DFT-PBEsol gives NaAsS$_{2}$ in No. 9 an average electron effective mass of 0.47 m_e.